According to r²SCAN, RuRb2F8 (C2/m) has a m*_DOS,h of 23 m_e.

At the r²SCAN+rVV10 with HSE06 band edges level, a LaInO3(110)/Ta2O5(100) heterostructure shows a VBO (LaInO3 relative to Ta2O5) of 0.0794 eV and a CBO (LaInO3 relative to Ta2O5) of -0.257 eV.